Computed values

## cesium hexafluorobismuthate (CsBiF6) (R-3, #148)
HSE06 results
calculated E_gap: 5.4 eV

## B20 cobalt monosilicide (P2_13, #198)
r²SCAN+rVV10 results
net magnetic moment μ: 0.0 Bohr magnetons per atom

## Lu2PtSi (Fm-3m, #225)
r2SCAN results
net magnetic moment μ: 0.0 Bohr magnetons per atom

## ZnGeN2 (R-3m), +1.2% biaxial strain in the (0001) plane
HSE06@PBE results
calculated E_gap: 1.7 eV
experimental value: unstrained ZnGeN2 (Pna21): band gap 3.3 eV (approximate value)

## ScCo3C (Pm-3m, #221)
PBEsol results
net magnetic moment μ: 0.0 Bohr magnetons per atom

## diamond (C) crystal grown at a temperature of 1100 °C with 10^18.5 boron atoms per cubic centimeter
VASP (PBEsol with hybrid band edges) results
log10 p (cm^-3): 16.11
solid solubility as log10(atoms/cm³): 18.23
dopant supersaturation: 0.124 eV

## MnSbSe2I (C2/m, #12)
r²SCAN+rVV10 results
m_h* along the heaviest direction: 21.67 m0
splitting between the top two valence bands at the VBM: 0.24 eV
minimum CB to CB+1 separation ΔE_min around the CBM: 0.02 eV
closest approach in energy of the top valence band to the next lower band around the VBM: 0.10 eV

## LaTeBr (P4/nmm, #129)
HSE06 results
calculated smallest direct band-gap energy E_g,dir: 1.16 eV